First-principles data

HfSn3S7Se (R3m, #160) by r²SCAN -> cell volume (hexagonal axes, 36 atoms) 868.2 Å³